{"compound": "Tl2CrFCl3", "space_group": "No. 71", "method": "CHGNet 0.3.0 (machine-learned potential)", "unit cell volume (14 atoms) [Å³]": 372.7}
{"compound": "Ti15OsSi16", "space_group": "No. 8", "method": "r²SCAN", "unit cell volume (Z = 2) [Å³]": 935.0}
{"compound": "Pt2Cu", "space_group": "No. 194", "method": "EAM (force field)", "unit cell volume [Å³]": 81.26, "number of formula units Z": 2}
{"compound": "In3GaAsPSb2", "space_group": "Cm", "method": "HISS", "unit cell volume (16 atoms) [Å³]": 459.8}
{"compound": "marcasite RuP2", "method": "PET-OMAD-S (machine-learned potential)", "unit cell volume (Z = 2) [Å³]": 85.71, "volume per atom [Å³]": 14.28}
{"compound": "NaZnPO4", "space_group": "No. 63", "method": "PBEsol", "unit cell volume [Å³]": 327.9, "number of formula units Z": 4}
{"compound": "Ga3In2Sb5", "space_group": "R3m", "method": "vdW-DF2", "unit cell volume (hexagonal axes) [Å³]": 1102, "number of formula units Z": 3}
{"compound": "PbSnTe2", "space_group": "No. 166", "method": "r2SCAN+rVV10", "unit cell volume (hexagonal axes, 12 atoms) [Å³]": 395.6}